DFT results

GaAl3Sb4 (space group P-43m) by r2SCAN meta-GGA → Kurtz–Perry effective second-harmonic generation coefficient d_KP 91.1 pm/V, largest nonlinear optical coefficient d with fundamental and second harmonic polarised in the same direction 124 pm/V, index of refraction (n) 3.35, nonlinear optical Miller delta δ_M 0.085 pm/V
Ag2AsOF5 (space group Imm2) by r2SCAN meta-GGA → Kurtz–Perry effective second-harmonic generation coefficient d_KP 0.88 pm/V, largest nonlinear optical coefficient d with fundamental and second harmonic polarised in the same direction 1.95 pm/V, nonlinear optical Miller delta δ_M 0.339 pm/V
BeCdSe2 (space group I-42d) by r2SCAN meta-GGA → Kurtz–Perry effective second-harmonic generation coefficient d_KP 13.0 pm/V, largest nonlinear optical coefficient d with fundamental and second harmonic polarised in the same direction 17.7 pm/V, nonlinear optical Miller delta δ_M 0.095 pm/V
Y2TeO6 (space group P212121) by r2SCAN meta-GGA → Kurtz–Perry effective second-harmonic generation coefficient d_KP 0.04 pm/V, largest nonlinear optical coefficient d with fundamental and second harmonic polarised in the same direction 0.06 pm/V, nonlinear optical Miller delta δ_M 0.002 pm/V
Ca2W3O8 (space group Cm) by r2SCAN meta-GGA → Kurtz–Perry effective second-harmonic generation coefficient d_KP 15.3 pm/V, largest nonlinear optical coefficient d with fundamental and second harmonic polarised in the same direction 26.4 pm/V, nonlinear optical Miller delta δ_M 0.147 pm/V
GaSiPS (space group P3m1) by r2SCAN meta-GGA → Kurtz–Perry effective second-harmonic generation coefficient d_KP 6.99 pm/V, largest nonlinear optical coefficient d with fundamental and second harmonic polarised in the same direction 10.4 pm/V, nonlinear optical Miller delta δ_M 0.031 pm/V
SnCuTb3S7 (space group P63) by r2SCAN meta-GGA → Kurtz–Perry effective second-harmonic generation coefficient d_KP 4.28 pm/V, largest nonlinear optical coefficient d with fundamental and second harmonic polarised in the same direction 5.53 pm/V, nonlinear optical Miller delta δ_M 0.019 pm/V
La4NS3Cl3 (space group P63mc) by r2SCAN meta-GGA → Kurtz–Perry effective second-harmonic generation coefficient d_KP 3.53 pm/V, largest nonlinear optical coefficient d with fundamental and second harmonic polarised in the same direction 8.51 pm/V, nonlinear optical Miller delta δ_M 0.049 pm/V